Simulation summary

Calculations on MgRu$_{2}$Al$_{3}$ [P4/mmm, no. 123] with DFT-PBEsol yield a cell volume (6 atoms) of 87.95 Å³.
With PET-OMAD-S (machine-learned potential), we obtain for LaPdPb$_{2}$ [Cmcm, no. 63] a cell volume (16 atoms) of 428.5 Å³.